Simulation summary

NaAg5Cl8 (I-4); r2SCAN+rVV10; convex hull distance ΔE_hull: 28 meV per atom; E_coh: 2.80 eV/atom; DOS at the Fermi level: 0.72 per eV per atom; unrenormalised electronic heat capacity coefficient: 23.7 mJ/(mol K²); ρ_calc: 4.72 g/cm3
NbMnRu2 (P4/mmm); r²SCAN; convex hull distance ΔE_hull: 0.0 meV per atom; E_coh: 5.87 eV/atom; DOS at the Fermi level: 0.46 per eV per atom; unrenormalised electronic heat capacity coefficient: 4.32 mJ/(mol K²); ρ_calc: 9.88 g/cm3